Simulation summary

compound  symmetry  theory  average Bader charge of Cs [e]  average Bader charge of Bi [e]  average Bader charge of V [e]  average Bader charge of O [e]
Cs₃BiV₂O₈  No. 164  r2SCAN meta-GGA  0.87  2.09  2.22  -1.14